VRh2 in Cmcm / DFT-r2SCAN / lowest optical phonon at the zone centre (negative if imaginary): 74.66 cm⁻¹
Sc2CSe in P6_3/mmc / DFT-HSE06 / lowest optical phonon at the zone centre (negative if imaginary): 106.6 cm⁻¹
GdTaO4 in P2/c, sheared by +3% between the [010] and [100] axes / PET-OMat-S (machine-learned potential) / lowest optical phonon at the zone centre (negative if imaginary): 95.61 cm⁻¹
CoPt7 in I4/mmm / DFT-PBEsol / lowest optical phonon at the zone centre (negative if imaginary): 82.20 cm⁻¹